When Ga2AlN2P in #44 is calculated with PET-MAD-S 1.6 (machine-learned potential), the volume of the unit cell is 164.1 Å³ and the number of atoms in the cell is 12.
We ran rev-vdW-DF2 on ordered In0.75Ga0.25Te0.75Se0.25 in #6 and found that its volume of the unit cell (16 atoms) is 532.3 Å³ and its volume per atom is 33.27 Å³.
We ran r²SCAN+rVV10 on silver aluminum bismuth arsenide (AgAl15Bi8As8) in #5 and found that its volume of the unit cell (64 atoms) is 1721 Å³.
We ran r²SCAN on cesium bismuth oxide (CsBiO2) in #15 and found that its volume of the unit cell (Z = 4) is 392.9 Å³.
When the Ru-Be compound RuBe4 in #63 is calculated with GGA-PBEsol, the volume of the unit cell (Z = 4) is 179.8 Å³.
When silver nickel phosphide (AgNiP) in #139 is calculated with PET-OMat-S (machine-learned potential), the volume of the unit cell is 173.6 Å³ and the number of atoms in the cell is 12.
When 2H-tungsten disulfide is calculated with LDA, the volume of the unit cell is 102.7 Å³ and the number of atoms in the cell is 6.
When the Mg-Y-Ag compound Mg2YAg in #216 is calculated with GGA-PBEsol, the volume of the unit cell is 345.6 Å³ and the number of atoms in the cell is 16.
We ran r²SCANh on MgGa(CN2)2(OH) in #1 and found that its volume of the unit cell is 250.0 Å³ and its number of formula units Z is 2.
We ran r²SCAN on copper tantalum selenide in #121 and found that its volume of the unit cell (16 atoms) is 348.9 Å³ and its volume per atom is 21.81 Å³.
We ran GGA-PBEsol on Pb2GeS4 in #11 and found that its volume of the unit cell is 336.3 Å³ and its number of atoms in the cell is 14.
When Cs3Li3Bi2 in R-3m is calculated with r²SCAN+D3(BJ)-ATM, the volume of the unit cell (hexagonal axes, 24 atoms) is 978.3 Å³.
We ran MS2 on Na2MnGe2Se6 in #140 and found that its volume of the unit cell (Z = 4) is 1159 Å³.
We ran GGA-PBEsol on CuGa5S8 in P-42m and found that its volume of the unit cell (14 atoms) is 285.5 Å³.
We ran r²SCAN on niobium vanadium rhenium boride (NbVRe2B4) in #38 and found that its volume of the unit cell is 160.6 Å³ and its number of formula units Z is 2.
We ran rev-vdW-DF2 on SnSi3As4S4 in #1 and found that its volume of the unit cell is 289.4 Å³ and its number of formula units Z is 1.
When SnSb2S2Te2 in #160 is calculated with rev-vdW-DF2, the volume of the unit cell (hexagonal axes, 21 atoms) is 588.2 Å³.
When GeSi7 in #146 is calculated with GFN1-xTB (tight binding), the volume of the unit cell (hexagonal axes) is 491.8 Å³ and the number of formula units Z is 3.
When Pb2MgSe2Te in Immm is calculated with r²SCAN, the volume of the unit cell is 338.8 Å³ and the number of atoms in the cell is 12.
When iron gallium arsenide (FeGa3As4) in #115 is calculated with r²SCAN, the volume of the unit cell (Z = 1) is 179.4 Å³.
When the Ba-Ta-Ru compound BaTa7Ru4 in #129 is calculated with r²SCAN, the volume of the unit cell is 485.3 Å³, the number of formula units Z is 2 and the volume per atom is 20.22 Å³.
We ran PET-OMat-S (machine-learned potential) on Zr2AlC MAX phase and found that its volume of the unit cell is 139.1 Å³, its number of atoms in the cell is 8 and its volume per atom is 17.39 Å³.
We ran SOGGA on titanium tantalum carbide (Ti3TaC3) in #63 and found that its volume of the unit cell is 316.7 Å³ and its number of atoms in the cell is 28.
We ran GGA-PBEsol on the Ag-Al compound Ag7Al in #139 and found that its volume of the unit cell is 262.9 Å³ and its number of formula units Z is 2.
We ran r²SCAN+rVV10 on rubidium carbodiimide in #71 and found that its volume of the unit cell (10 atoms) is 236.6 Å³.
When AgInSnO4 in Pmc21 is calculated with MACE-MPA-0 (machine-learned potential), the volume of the unit cell (Z = 2) is 190.3 Å³.
When the Nb-W compound NbW in #65 is calculated with GGA-PBE, the volume of the unit cell (4 atoms) is 67.74 Å³.
We ran GGA-PBEsol on Na2Li2SeTe in #99 and found that its volume of the unit cell is 132.6 Å³ and its number of formula units Z is 1.
When SrO2 in Cmcm is calculated with TM (remark: doubtful: it relaxed to a cell whose proportions differ from the given one's by over 8%), the volume of the unit cell is 205.3 Å³ and the number of formula units Z is 4.
We ran r²SCAN on LiYO2 in Pnma and found that its volume of the unit cell is 197.9 Å³ and its number of atoms in the cell is 16.
We ran GGA-PBEsol on ordered Hf0.5Ti0.5O2 in #11 and found that its volume of the unit cell is 127.0 Å³ and its number of atoms in the cell is 12.
We ran HSE on chalcopyrite zinc silicon phosphide and found that its volume of the unit cell is 305.4 Å³ and its number of atoms in the cell is 16.